{"compound": "Pt3NiCr", "space_group": "Cmcm", "method": "r²SCAN", "field gradient Vzz (Cr) [×10²¹ V/m²]": -0.41, "quadrupole coupling size (Cr) [MHz]": 1.50, "highest NQR line (Cr) [MHz]": 0.794, "field gradient Vzz (Ni) [×10²¹ V/m²]": -3.41, "field gradient's asymmetry (Ni)": 0.96}
{"compound": "OsS2Br12", "space_group": "C2/m", "system": "at 0.5 GPa", "method": "rVV10", "volume [Å³/atom]": 30.4}
{"compound": "AuRuY2", "space_group": "P4/mmm", "system": "Ru-99 Moessbauer spectrometry", "method": "r²SCAN", "isomer shift against Ru metal (Ru) [mm/s]": -0.11, "quadrupole coupling (Ru) [mm/s]": 0.37, "field gradient Vzz (Ru) [×10²¹ V/m²]": 4.72, "field gradient's asymmetry (Ru)": 0.00}
{"compound": "Nb3Ti deposited on HfO2", "method": "r²SCAN", "remark": "a learned potential made the glass", "work function of the parted electrode [eV]": 3.84, "unrelaxed work of separation [J/m²]": 3.41}
{"compound": "Zn8TiZr3(10-11) surface", "space_group": "R3m", "system": "top layer Zn, then Zr, 3 Zn, Zr, Zn and Ti", "method": "r²SCAN", "work function [eV]": 4.10}
{"compound": "Y2LaN3", "space_group": "C2/m", "method": "r²SCAN", "calculated least direct gap [eV]": 0.67}
{"compound": "Hf4GeSe9", "space_group": "R-3m", "method": "r²SCAN+rVV10", "shear modulus [GPa]": 21, "Young's modulus [GPa]": 52}
{"compound": "Zn5Cu5Sr2", "space_group": "Pmmm", "method": "r²SCAN", "electrons per atom (filled shells, Cu 3d)": 9.8, "band centre from the Fermi level (filled shells, Cu 3d) [eV]": -3.11, "electrons per atom (filled shells, Zn 3d)": 10, "band centre from the Fermi level (filled shells, Zn 3d) [eV]": -7.55}
{"compound": "Ni5Fe3", "space_group": "R-3m", "system": "+1.6% equibiaxial strain in (0001)", "method": "PET-OMat-S (machine-learned potential)", "volume [Å³/atom]": 11.4}
{"compound": "bismuth phosphate", "space_group": "P2_1/m", "method": "r²SCAN", "mean electron effective mass [m_e]": 0.67}
{"compound": "GaInNSb", "space_group": "Pmn2_1", "system": "O_N, 1 out of 8", "method": "HSE", "remark": "doubtful: it includes the strain energy of another functional's geometry", "substitution energy [eV]": -1.95}
{"compound": "Hg2CdMgS4", "space_group": "Pmm2", "system": "constrained to the MgCdHg2Se4 lattice", "method": "B3LYP", "calculated smallest direct gap [eV]": 1.567}